Calculated properties

| Formula | Symmetry | Case | Functional | Conduction-band density of states mass from G₀W₀ [m0] |
|---|---|---|---|---|
| Pd2HfS6 | R-3m | start: HSE06, carriers: electrons | G0W0@HSE06, with spin-orbit coupling where it matters, at 300 K | 2.14 |